Computed values

r2SCAN predicts that Na_i diffusion in rhombohedral lanthanum aluminate (1+ charge state) has an energy barrier for three-dimensional migration of 1.14 eV.

r2SCAN gives Ba1 H4 Mg1 (Cmcm, #63) a Mg quadrupolar coupling magnitude of 9.10 MHz and a highest ν_NQR(Mg) of 2.67 MHz.

r2SCAN predicts that Hf3Co2Cu (Cmmm) has a magnetisation μ0M of 0.15 T and a spin polarisation P(EF) of 19 %.

r2SCAN+rVV10 gives Bi1 Se4 Tl2 Y1 (P2/m, #10) a hole effective mass at 6° from the normal to the ab plane of 0.25 mₑ and a hole effective mass perpendicular to that direction of 0.52 mₑ.

r2SCAN gives Al2 Ge1 La2 S8 (Cmc2_1, #36) a maximum polar-mode LO frequency ωLO of 502 cm⁻¹.

r2SCAN gives Ca1 Si3 Sr4 (I4/mcm, #140) an absorption cross section per particle volume (C_abs/V) for a small sphere immersed in water, 400 to 700 nm of 14 μm²/μm³ and an absorption cross section per particle volume (C_abs/V) for a small sphere immersed in water, 700 to 1350 nm of 3.7 μm²/μm³.

r2SCAN predicts that Ir9 Sc2 Y1 (R-3m, #166) has an imaginary part of the interband dielectric function at 0.5 eV of 112, an imaginary part of the interband dielectric function at 0.75 eV of 71, an imaginary part of the interband dielectric function at 1 eV of 62, an imaginary part of the interband dielectric function at 1.25 eV of 59, an imaginary part of the interband dielectric function at 1.5 eV of 47 and an imaginary part of the interband dielectric function at 2 eV of 31.

r2SCAN predicts that Li3NbO4 (I4/mmm) has a modulus of rigidity (G) of 103 GPa, a modulus of elasticity in tension of 239 GPa, a Poisson's ratio of 0.16, a ρ_calc of 4.14 g/cm3, a hydrostatic bulk modulus of 99.5 GPa and a Ranganathan–Ostoja-Starzewski anisotropy index of 1.0.

r2SCAN+rVV10 with HSE06 band edges predicts that Se vacancy in WMo2Te2Se4 (P3m1) (site 1a at 0 0 0.39) has a (0/−) acceptor level above the valence band of 0.55 eV and a (0/−) acceptor level below the conduction band of 0.31 eV.

r2SCAN predicts that Al2 Pd3 Ti1 (P4/mmm, #123) (remark: metallic, and in good metals electrons carry most of the heat) has a Pugh ratio (K/G) of 3.04, a speed of sound (longitudinal) of 5.49 km s⁻¹, a transverse acoustic velocity of 2.63 km s⁻¹, a vm of 2.96 km s⁻¹, a Debye temp. of 359 K and a minimum lattice contribution to the thermal conductivity of 1.0 W/m·K.

PBEsol predicts that the Sn_P defect in Al8 As6 P1 Sb1 (Pmm2, #25) (substituted fraction x = 1/4) has a ΔE_sub of 2.3 eV.

r2SCAN gives Ge2Sn2STe3 (Pmmm) a ρ_calc of 5.995 g/cm3, a nearest-neighbor distance averaged over all atoms of 2.961 Å, a lattice constant a of 4.250 Å, a b of 6.117 Å, a cell parameter along the c axis of 8.498 Å and an average distance from the Ge site to its 6 nearest neighbors of 3.023 Å.

r2SCAN+rVV10 predicts that C16H15Cl2NO2S (P-1, #2) has a S quadrupolar coupling magnitude of 8.60 MHz and a highest ν_NQR(S) of 4.32 MHz.

r2SCAN+rVV10 predicts that BaTe2 (barium ditelluride) (C2/m, #12) (remark: elastically unstable) has an elastic constant C44 of 17.8 GPa, an elastic constant C55 of 4.5 GPa, an elastic constant C66 of -19.0 GPa, an elastic constant C15 of -2.1 GPa, an elastic constant C25 of -2.1 GPa and an elastic constant C35 of -7.7 GPa.

r2SCAN+rVV10 predicts that Bi1 Sn5 Te4 (I4/mmm, #139) has a mean Bi Bader volume of 34.9 Å³, a mean Sn Bader volume of 26.2 Å³ and a mean Te Bader volume of 37.0 Å³.

r2SCAN+rVV10 shifted to the HSE06 gap gives Bi2 In1 K2 Li1 (Ibam, #72) a refractive index n (λ → ∞) of 3.25, an ε_inf of 10.6, a refractive index at 589 nm of 3.46, a static electronic birefringence of 0.345, a 589 nm birefringence of 0.340 and an energy at which direct absorption first reaches 1 per micrometre of 0.96 eV.

HSE06 predicts that the Ag1 La2 Mg4 Pt1 (010) surface (Amm2, #38) (8.8 Å thin film) has a work function Φ of 3.2 eV.

r2SCAN+rVV10 gives AlSiPo (R-3m) an electron band mass of 0.52 mₑ.

r2SCAN gives the Nd1 Os2 Si2 (103) surface (I4/mmm, #139) (top layer Os, then Si) a work function Φ of 4.2 eV.

HSE06 with spin–orbit coupling predicts that the interface of Ga0.6875In0.3125P with GaAs on Al0.3125Ga0.6875As(001) has a conduction band lineup (second layer measured from the first layer) of -0.266 eV, a valence band lineup (first layer measured from the second layer) of -0.390 eV, a theoretical Eg(first layer) of 1.948 eV and a theoretical Eg(second layer) of 1.293 eV.

r2SCAN predicts that La3 Pd1 Zn3 (Imm2, #44) has a bulk modulus of 46 GPa.

Meep, on r2SCAN predicts that Al1 Ge1 V6 (Pm-3, #200) has a wire-grid polarizer extinction ratio at 248 nm of 27.9 dB and a transmission of the wire grid at 248 nm of 48 %.

r2SCAN predicts that Sc4SiAsSe2 (P2/m) has a Bader partial charge averaged over Sc sites of 1.64 e, a Bader partial charge averaged over Si sites of -1.92 e, a Bader partial charge averaged over As sites of -1.77 e and a Bader partial charge averaged over Se sites of -1.42 e.

r2SCAN with HSE06 band edges predicts that the Mg_Ga defect in monoclinic GaAlO3 (C2/m, #12) (under the most favorable growth conditions for the defect) (remark: further charges may be stable) has a defect formation energy at the valence band maximum (q = 0) of 2.10 eV and a defect formation energy at the valence band maximum (q = -1) of 3.66 eV.